Simulation summary

compound; space group; functional; result
ordered Mg0.2Cd0.2Zn0.6Se; Imm2; PBEsol; lowest zone-center optical phonon frequency (negative if imaginary) 37.11 1/cm
ScAlN2; R3m; r²SCAN; "lowest zone-center optical phonon frequency (negative if imaginary) 173.2 1/cm; κl,avg (300 K) 80.89 W/mK; lattice thermal conductivity κ⊥ (normal to c) at room temperature 94.16 W/mK; κL along the c axis at room temperature 54.35 W/mK; isotropic average of the lattice thermal conductivity tensor at room temperature in the absence of isotopic disorder 80.95 W/mK"